First-principles data

Task: estimate the DFT-r2SCAN result for monoclinic O4SnTi in Cm (for T = 600 K).
Answer: cutoff frequency for 50% of the phonon heat transport 77 cm-1 and cutoff frequency for 90% of the phonon heat transport 213 cm-1

Q: What does r²SCAN+rVV10 give for glassy zirconium hafnium titanium oxide (Hf/(Zr+Hf+Ti) = 0.27, Ti/(Zr+Hf+Ti) = 0.19) (remark: a learned potential made the glass)?
A: The Cahill-Pohl minimum thermal conductivity at room temperature is 1.0 W/(m·K), the Cahill-Pohl lower limit to the thermal conductivity at high T is 1.2 W/(m·K), the longitudinal sound velocity is 5.74 km/s and the shear wave speed is 2.93 km/s.

Task: estimate the DFT-r2SCAN result for Ca2RhVO6 in P21/c.
Answer: bulk elastic modulus 196 GPa

Task: estimate the DFT-PBEsol result for tetragonal RhRu in P4/mmm (remark: doubtful).
Answer: mixing enthalpy (reference states: Rh and Ru, both in space group Fm-3m) 3.642 meV per atom

Q: What does DFT-r2SCAN give for rhombohedral Co2SnTi2 in R-3m?
A: The Curie temperature is 450 K, the mean-field ordering temperature is 607 K, the paramagnetic Curie temperature θ_p is 607 K and the width of the magnon spectrum is 432 meV.

Task: estimate the DFT-r2SCAN result for Ni14AlSb in P4/mmm.
Answer: volume 11.2 Å³/atom

Task: estimate the r²SCAN+U result for α-NiMoO4 in C2/m (at 300 K).
Answer: phonon thermal conductivity (κ_ph) 5.0 W/(m·K), isotopically pure lattice thermal conductivity 5.1 W/(m·K), lattice thermal conductivity of a polycrystal with 100 nm grains 3.4 W/(m·K), lattice thermal diffusivity α_L 2.0 mm²/s, constant-volume volumetric heat capacity ρc_v 2.50 MJ/(m³ K) and C_v-weighted anharmonic phonon linewidth as % of frequency 2.1

Q: What does r²SCAN+rVV10 shifted to the HSE06 gap give for TlPdBr3 in C2/c?
A: The calculated absorption onset relative to the band gap is 0.40 eV, the direct absorption onset at α = 10 μm⁻¹ is 2.77 eV, the 589 nm absorption coefficient due to k-conserving transitions is 0.84 per μm and the ideal solar cell efficiency η (thickness L = 0.5 μm, direct absorption) is 16.7 %.

Task: estimate the MACE-MPA-0 (machine-learned potential) result for orthorhombic CdNZr3 in Pmmm.
Answer: minimum optical phonon frequency ω_min at the Γ point (imaginary modes negative) 87.73 cm-1

Q: What does r²SCAN+rVV10 with HSE06 band edges give for an YAg (110) [Pm-3m]/ZnAl2S4 (110) [Fd-3m] stack (remark: this method failed a lab check: a barrier's change between two metals on one substrate)?
A: The Schottky barrier height for electrons is 0.846 eV and the Schottky barrier height for holes is 2.57 eV.

Task: estimate the r²SCAN+rVV10 result for Rb2PdWS4 in Fddd.
Answer: nearest-neighbour W–S distance 2.24 Å, nearest-neighbour Pd–S distance 2.42 Å and nearest-neighbour Rb–S distance 3.33 Å

Q: What does DFT-r2SCAN give for orthorhombic CdMnTe2 in Pmm2 (remark: not the ground state)?
A: The formation energy from the elements is -0.57 eV atom⁻¹.

Task: estimate the r²SCAN+U result for monoclinic Ca2InMoO6 in C2/m.
Answer: bulk elastic modulus 159 GPa

Task: estimate the PET-MAD-S 1.6 (machine-learned potential) result for rhombohedral AtBaBiSr(11-20) surface in R3m (t_film = 5.0 Å).
Answer: surface energy γ 0.41 J/m²

Task: estimate the DFT-r2SCAN result for orthorhombic Al2B2Fe3 in Cmmm.
Answer: phonon cutoff frequency 900 cm-1, average phonon frequency 363 cm-1, Debye temperature θ_D from the average phonon frequency 697 K, largest phonon DOS gap 112 cm-1, zero-point vibrational energy 67.6 meV per atom and c_v at 298 K 0.551 J/g·K

Task: estimate the DFT-r2SCAN result for tetragonal CeFeSi in P4/nmm.
Answer: interband contribution to ε_2 at 0.5 eV 53, interband contribution to ε_2 at 0.75 eV 47, interband contribution to ε_2 at 1 eV 40, interband contribution to ε_2 at 1.25 eV 28, interband contribution to ε_2 at 1.5 eV 22 and interband contribution to ε_2 at 2 eV 16

Task: estimate the DFT-r2SCAN result for LiGeNbO5 in Pnma.
Answer: formation energy relative to the convex hull 5 meV per atom, E_coh 5.69 eV atom⁻¹ and volumetric mass density 4.28 g/cc

Q: What does r²SCAN+rVV10 give for monoclinic Br4PuRb2 in C2/m?
A: The plutonium site moment is 5.46 μ_B.

Q: What does r²SCAN+rVV10 give for C12H15F3N4O2Sn in P-1?
A: The EFG V_zz (Sn) is -1.61 ×10²¹ V/m² and the EFG asymmetry (Sn) is 0.71.

Q: What does DFT-r2SCAN give for rhombohedral LiO6RuSr3 in R-3c?
A: The centroid of the Li-projected phonon DOS is 264 cm-1, the centroid of the Sr-projected phonon DOS is 148 cm-1, the centroid of the Ru-projected phonon DOS is 264 cm-1 and the centroid of the O-projected phonon DOS is 381 cm-1.

Q: What does GW (G0W0 from HSE06) give for tetragonal AlCs3F6 in I4/mmm?
A: The calculated minimum direct band gap is 9.729 eV.

Q: What does r²SCAN with HSE06 band edges give for a Rb vacancy in rhombohedral O2RbSm in R-3m (remark: further charges may be stable)?
A: The E_ZPL (electron capture, initial charge 0) is 4.10 eV, the relaxation energy for electron capture in charge state 0 is 0.96 eV, the mean phonon energy ħω for electron capture at q = 0 is 39 meV, the lower limit on the Huang–Rhys factor for electron capture by a center of charge 0 is 24.5, the classical barrier for nonradiative electron capture in the 0 charge state is 2.56 eV and the emission maximum assuming radiative electron capture by a center of charge 0 is 3.14 eV.

Task: estimate the r²SCAN+rVV10 result for C8H6N3NaO2 in C2/c.
Answer: modulus of elasticity in shear 7.5 GPa, modulus of elasticity 19.8 GPa, Poisson ratio (ν) 0.31, volumetric mass density 1.68 g/cc, B 16.9 GPa and universal anisotropy factor A_U 3.5

Q: What does DFT-r2SCAN give for hexagonal BeCrEr3S7 in P63 (for T = 600 K)?
A: The force from third-order IFCs as % of that from second-order IFCs at classical thermal displacements is 24, the four-phonon scattering as a percentage of all scattering of heat-carrying phonons is 10 and the Wigner coherence term as a percentage of total κ_L is 28.

Q: What does HSE06+BSE give for Na2Li2ZrO4 in C2/m?
A: The lowest direct exciton binding energy is 0.971 eV, the excitation energy of the lowest-lying bright excitonic state is 4.201 eV and the RI at 589 nm (incl. excitons) is 1.915.

Q: What does rMGGAC give for In substituting for Si (site 3 of 4) in 8H-SiC in P63mc (12.5% In) (remark: doubtful)?
A: The total spin magnetic moment of the cell is 0.235 μ_B and the maximum local spin moment is 0.123 μ_B.

Task: estimate the r²SCAN+rVV10 result for monoclinic BaCoGa in P21/m.
Answer: volume 29.2 Å³/atom

Task: estimate the the Boltzmann equation for a metal (on r²SCAN's electron-phonon coupling, with PBEsol's spin-orbit correction) result for Ac4Mg3Cd5Al8 in P-4m2 (spin-orbit: if heavy).
Answer: r2SCAN electron-phonon resistivity at room temperature, SOC-corrected where applicable 17.36 μΩ cm, r2SCAN electron-phonon resistivity at room temperature in the lowest-resistivity direction, including any SOC correction 14.47 μΩ cm, ρ_max/ρ_min over directions (r2SCAN, SOC-corrected where applicable) 2.00, electron mean free path λ at room temperature (r2SCAN, with any SOC correction) 15.1 nm, electron momentum relaxation time at room temperature (Drude model) 18.3 fs and r2SCAN resistivity of a square wire of width 8 nm at room temperature, including any spin-orbit correction 41.2 μΩ cm

Task: estimate the DFT-r2SCAN result for Pd3As2Se in P63/mmc.
Answer: formation energy from the elements -0.30 eV atom⁻¹

Task: estimate the mTASK result for tetragonal ordered Cs0.5Rb0.5CdP in P4mm (biaxially strained by +1.6% in the (001) plane, cell otherwise fixed).
Answer: calculated band gap E_g 1.23 eV

Task: estimate the r²SCAN+rVV10 result for tetragonal GeIn4Sb2Te(001) surface in I-42m (half a layer of In termination above 2 Sb, from the bulk band edges).
Answer: surface electron affinity (EA) 4.40 eV

Task: estimate the r²SCAN+SOC result for trigonal BaF6GaLi in P312.
Answer: valence-band spin splitting 30 meV and conduction-band spin splitting 0.00 meV